First-principles data

HISS run on VGeP [P4/nmm] (remark: without LO-TO splitting) finished: ω_max(Γ) = 456 1/cm
r2SCAN meta-GGA run on fergusonite LaNbO4 [C2/c] finished: mass density = 5.85 g/cm³, E_compound − E_competing phases = -84 meV per atom, atomisation energy per atom = 7.05 eV/atom [experiment: density = 5.906 g/cm³ (monoclinic, powder, X-ray density, XRD unit cell)]
DFT (PBEsol) run on Ti5Se4 [I4/m], Gd substituting for Ti (12-fold site), 1 in 15 finished: lattice parameter along the a axis = 9.731 Å, cell length c = 3.416 Å, average distance from the impurity site to the 12 nearest atoms = 2.867 Å, relative variation of the volume per atom = 2.589 %
r2SCAN meta-GGA run on SrMg5Ga2 [Immm] (remark: metallic, and in good metals electrons carry most of the heat) finished: K/G = 1.56, longitudinal wave velocity = 5.03 km/s, transverse elastic wave velocity v_t = 2.95 km/s, average sound velocity = 3.28 km/s, Debye temperature = 338 K, amorphous limit of the lattice thermal conductivity = 0.73 W/m-K
r2SCAN meta-GGA run on Ba6PdAg2 [P21/c] finished: E above hull = 14 meV per atom, atomisation energy per atom = 2.71 eV/atom, mass density = 4.61 g/cm³
r2SCAN meta-GGA run on Ti4Zn5Ga [C2/m] finished: stiffness coefficient c11 = 206 GPa, stiffness coefficient c12 = 85.4 GPa, stiffness coefficient c13 = 44.8 GPa, stiffness coefficient c22 = 165 GPa, stiffness coefficient c23 = 88.6 GPa, stiffness coefficient c33 = 200 GPa
r2SCAN with HSE06 band edges run on CuHg2GaS4 [I-4], point defect F_S, Δμ at the growth limit of lowest defect ΔH_f (remark: further charges may be stable) finished: formation energy with the Fermi level at midgap = 0.68 eV
DFT (PBEsol) run on HfCrAl6 [P4/mmm], magnetic ordering: 120° spiral finished: magnetization M = 0.00 Bohr magnetons per atom
HSE06 hybrid DFT run on 4H-SiC, F_C-F_i associate finished: total magnetic moment in charge state +2 = 0 μB, total magnetic moment in charge state +1 = 1 μB, total magnetic moment in charge state 0 = 0 μB
SevenNet-0 (machine-learned potential) run on CoPt [P4/nmm] finished: elastic tensor component C11 = 309.0 GPa, elastic tensor component C12 = 85.32 GPa, elastic tensor component C13 = 151.7 GPa, elastic tensor component C33 = 194.4 GPa, elastic tensor component C44 = -11.49 GPa
HSE06 hybrid DFT run on Y4Al2O9 [P21/c], O vacancy, site 4e at 0.32 0.72 0.38 (remark: further charges may be stable) finished: charge-state transition level (0/+2) referenced to the VBM = 3.85 eV, charge-state transition level (0/+2) under the CBM = 2.28 eV
r2SCAN+rVV10 with HSE06 band edges run on CsTmZnTe3 [Cmcm], point defect Ba_Cs (remark: 4f levels left out) finished: charge-state transition level (-1/+1) referenced to the VBM = 1.88 eV, charge-state transition level (-1/+1) under the CBM = 0.21 eV
r2SCAN meta-GGA run on Ga11SiO18 [Cm] finished: absolute reflectance anisotropy between polarizations at 633 nm = 0 points, mean imaginary relative permittivity ε″ due to interband transitions in the 800–2500 nm range = 0.1, average C_abs/V of a small sphere in water (λ = 700–1350 nm) = 22.4 μm² per μm³, average C_abs/V of a small sphere in water (λ = 400–700 nm) = 1.0 μm² per μm³
HSE06 hybrid DFT run on I-42d ZnGeAs2(110) on I-42d CuGaSe2(110) (remark: not checked against measurements) finished: band offset VBM(ZnGeAs2) − VBM(CuGaSe2) = 0.39 eV, band offset CBM(ZnGeAs2) − CBM(CuGaSe2) = 0.06 eV
r2SCAN+rVV10 run on glassy 57.5Al2O3·42.5SiO2 (remark: a learned potential made the glass) finished: average Born effective charge of Al = 2.76 e, average Born effective charge of O = -1.76 e, average Born effective charge of Si = 3.18 e
PET-OMat-S (machine-learned potential) run on ZrAu4 [I4/m] finished: lowest zone-center optical phonon frequency (negative if imaginary) = 72.16 1/cm